Calculated properties

compound	space group	system	theory	result
monoclinic HfO2	-	substitutional Ca impurity at the Hf site paired with a substitutional Y impurity at the Hf site	HSE06	complex binding energy for (Ca(Hf)–Y(Hf))′′′ from Ca(Hf)′′ + Y(Hf)′ (positive if bound) -0.38 eV
perovskite BaZrS3	Pnma	substitutional vanadium impurity at the Zr site	HSE06	ε(0/+1) − Ev 0.43 eV; Ec − ε(0/+1) 1.38 eV; ε(-1/0) − Ev 0.64 eV; Ec − ε(-1/0) 1.17 eV; ε(-2/-1) − Ev 1.50 eV; Ec − ε(-2/-1) 0.31 eV
K3VO3S	P21/m	-	r2SCAN	C46 -1.8 GPa
ScMgAg2	P4/mmm	-	r2SCAN	unscreened Drude plasma energy 5.65 eV; lowest principal unscreened plasma frequency 5.54 eV; energy of the lowest plasmon mode 10.19 eV; plasmonic figure of merit −ε′/ε″ at 633 nm 0.06; solar absorptance of an opaque sample 36 %; daylight transmission at 10 nm thickness 31 %
NaLiTe	Pnma	at a temperature of 300 K	r2SCAN+rVV10	κL along a 2.4 W/m-K; κ_lat (b axis) 2.5 W/m-K; lattice thermal conductivity along the c axis 2.3 W/m-K
NbCo2As3	C2/m	-	r2SCAN+rVV10	average volume per atom 15.0 Å³ per atom
Hf4AuSi4	C2/m	-	r2SCAN	ρλ along the worst axis 25.0 ×10⁻¹⁶ Ω m²
Sc4RhPd3	P4/mmm	-	r2SCAN	heat of formation -0.95 eV atom⁻¹